SrAuSn in P4/nmm
functional: HISS
calculated band gap: 0.00 eV

K2S in Fm-3m
functional: vdW-DF-C09
calculated band gap: 2.42 eV

La3IrNi2Zn3, film, in (10-10) orientation,, thickness ≈ 12 Å, indices referred to the ordered cell, Ce substituted for the outermost La
functional: DFT (r2SCAN)
calculated band gap: 0.00 eV

YSbO4 in I41/a
functional: hybrid DFT (HSE06)
calculated band gap: 4.43 eV